PET-OMat-S (machine-learned potential) predicts that SnSi5C6 (P3m1) has a unit cell volume (Z = 1) of 136.9 Å³.
HSE06 predicts that Al3 B2 Sb5 (I-4m2) has a volume of the conventional unit cell of 487.8 Å³ and a number of atoms in the cell of 20.
r2SCAN gives Bi2 S4 Sn1 (Pnma) a cell volume (Z = 4) of 730.0 Å³ and a volume per atom of 26.07 Å³.
BEEF-vdW predicts that In2AlGaTe4 (I-42m) has a unit cell volume of 525.1 Å³, a number of atoms in the cell of 16 and a volume per atom of 32.82 Å³.
PBEsol gives HfOs2 (P63/mmc) a unit cell volume of 195.1 Å³ and a number of atoms in the cell of 12.
r2SCAN predicts that Cu3Au-type TiZn3 has a unit cell volume of 58.52 Å³ and a number of formula units Z of 1.
rev-vdW-DF2 predicts that Lu1 N3 W1 (Pm) has a cell volume of 72.80 Å³, a number of atoms in the cell of 5 and a volume per atom of 14.56 Å³.
r2SCAN gives Cd1 Ga1 Sb1 Te1 (R3m) a volume of the unit cell (hexagonal axes, 12 atoms) of 382.2 Å³ and a volume per atom of 31.85 Å³.